{"compound": "tetragonal AlPd6W", "space_group": "P4/mmm, No. 123", "method": "r²SCAN", "log moment slope with log volume": 11.0, "hydrostatic bulk modulus [GPa]": 206}